Calculated properties

At the r2SCAN level, GeNb$_{2}$O$_{6}$ (space group Cc) shows a volume of the conventional unit cell of 458.3 Å³ and a number of formula units Z of 4. At the r²SCAN0 level, Ti$_{2}$Ag (space group I4/mmm) shows a volume of the conventional unit cell of 101.6 Å³ and a number of atoms in the cell of 6. At the PBEsol level, Li$_{2}$SnGeN$_{2}$O$_{2}$ (space group Pc) shows a volume of the conventional unit cell (16 atoms) of 191.5 Å³. According to PBE, CaCo$_{2}$B$_{2}$ (space group I4/mmm) has a volume of the conventional unit cell of 125.7 Å³ and a number of formula units Z of 2. According to revPBE, Ag has a volume of the conventional unit cell of 74.37 Å³, a number of atoms in the cell of 4 and a volume per atom of 18.59 Å³. According to PBEsol, In$_{4}$GaAsSb$_{4}$ (space group Imm2) has a volume of the conventional unit cell of 641.2 Å³, a number of formula units Z of 2 and a volume per atom of 32.06 Å³. At the r2SCAN level, KCu$_{2}$Mg$_{2}$V$_{3}$O$_{12}$ (space group C2/c) shows a volume of the conventional unit cell (80 atoms) of 979.2 Å³. According to MS2, KInSe$_{2}$ (space group C2/c) has a volume of the conventional unit cell of 2054 Å³ and a number of atoms in the cell of 64. At the PBE+D3(BJ) level, CuInF2Cl2 (space group P4mm) shows a volume of the conventional unit cell (Z = 1) of 101.7 Å³. According to PBEsol, hexagonal PtSn has a volume of the conventional unit cell of 80.12 Å³, a number of formula units Z of 2 and a volume per atom of 20.03 Å³. At the LDA level, Hf6CN (space group P312) shows a volume of the conventional unit cell (8 atoms) of 134.5 Å³. According to vdW-DF-cx, In$_{2}$MoS$_{2}$ (space group P-6m2) has a volume of the conventional unit cell of 107.0 Å³ and a number of formula units Z of 1.